Task: estimate the PBEsol+DMFT result for Rh₃Ca₂As (space group R-3m) (+1% biaxial strain in the (0001) plane).
Answer: linear specific heat coefficient γ 8.742 mJ/(mol K²)

Q: What does r2SCAN give for CuSrSi (space group P6₃/mmc)?
A: The convex hull distance ΔE_hull is 31 meV per atom, the cohesive energy is 3.84 eV per atom, the total density of states (TDOS) at E_F is 0.61 per eV per atom, the unenhanced Sommerfeld coefficient γ is 4.32 mJ/(mol K²) and the volumetric mass density is 4.39 g/cm^3.

Task: estimate the r²SCAN, quasi-harmonic to first order, at constant pressure, with the electrons' part, if any result for Al₃Li (space group P6₃/mmc).
Answer: r2SCAN-calculated heat capacity Cp at room temperature 92.4 J/(mol K)

Q: What does r2SCAN give for SrCaCuO3 (space group C2/m)?
A: The constant-volume heat capacity at 50 K is 17.4 J/(mol K), the constant-volume heat capacity at 100 K is 57.6 J/(mol K), the constant-volume heat capacity at 200 K is 106.2 J/(mol K), the constant-volume heat capacity at 298 K is 126.0 J/(mol K), the constant-volume heat capacity at 600 K is 142.8 J/(mol K) and the constant-volume heat capacity at 1000 K is 147.0 J/(mol K).

Task: estimate the r²SCAN+rVV10 result for amorphous Si61La30B9 oxide (remark: a learned potential made the glass).
Answer: vibrational entropy at 300 K 2.09 k_B per atom and zero-point energy (ZPE) 91.7 meV per atom

Task: estimate the r2SCAN result for Ba2MgAu3 (space group Fmmm).
Answer: convex hull distance ΔE_hull 75 meV per atom, cohesive energy 3.35 eV per atom, total density of states (TDOS) at E_F 0.70 per eV per atom, unenhanced Sommerfeld coefficient γ 9.90 mJ/(mol K²), volumetric mass density 8.34 g/cm^3 and DFT+SOC formation energy -0.670 eV per atom

Q: What does r²SCAN+rVV10 give for V2TeSe3 (space group Pm)?
A: The convex hull distance ΔE_hull is 74 meV per atom, the cohesive energy is 4.18 eV per atom, the total density of states (TDOS) at E_F is 0.40 per eV per atom, the unenhanced Sommerfeld coefficient γ is 5.70 mJ/(mol K²), the volumetric mass density is 5.91 g/cm^3 and the DFT+SOC formation energy is -0.769 eV per atom.

Task: estimate the r2SCAN result for Cu₃PdNi (space group P-1).
Answer: convex hull distance ΔE_hull 66 meV per atom, cohesive energy 4.10 eV per atom, total density of states (TDOS) at E_F 0.48 per eV per atom, unenhanced Sommerfeld coefficient γ 5.70 mJ/(mol K²) and volumetric mass density 9.86 g/cm^3

Q: What does PBEsol+DMFT give for CuIrO₄ (space group Cmmm) (remark: doubtful: the run may have ended in a false, metastable or unconverged electronic or spin state)?
A: The linear specific heat coefficient γ is 4.686 mJ/(mol K²).

Q: What does r²SCAN+rVV10 give for amorphous Sn₀.₅Zn₀.₃₄Al₀.₁₆O₁.₅₈ (remark: a learned potential made the glass)?
A: The vibrational entropy at 300 K is 2.37 k_B per atom and the zero-point energy (ZPE) is 69.0 meV per atom.

Q: What does r²SCAN, harmonic, at constant volume give for AuLa₂LiO₆ (space group P2₁/c) (element: Au)?
A: The lattice specific heat at 298 K in the harmonic approximation (r2SCAN) is 200 J/(mol K).

Q: What does PET-MAD, harmonic, on a structure that the potential relaxed and DFT didn't give for WHf₃N₆ (space group Ibca)?
A: The edge ratio ν_high/ν_low of the lowest-lying vibrational band gap predicted by an ML potential (1 for a gapless spectrum) is 1.1, the vibrational zero-point energy calculated with a machine learning force field is 70.1 meV per atom and the vibrational entropy at 298 K from a machine-learning potential is 198 J/(mol K).